Calculated properties

Co₂TmB₂C (No. 139) / r²SCAN / colour parameter L* 81 / a* (CIELAB colour) -2 / CIELAB b* 5 / CIELAB chroma C* 5